DFT results

YbPd2Pt (P4/mmm, no. 123) / r²SCAN (remark: doubtful) / mean Fermi velocity: 0.707 10⁵ m/s
platinum ditelluride (PtTe2) (P-3m1, no. 164) / vdW-DF-C09 (remark: doubtful) / mean Fermi velocity: 5.536 10⁵ m/s
titanium monosilicide (TiSi) (P4/mmm, no. 123), in the TiAl lattice / SG4 / mean Fermi velocity: 4.429 10⁵ m/s / elastic constant C11: 187.4 GPa / elastic constant C12: 9.43 GPa / elastic constant C13: 54.51 GPa / elastic constant C33: 167.0 GPa / elastic constant C44: 43.75 GPa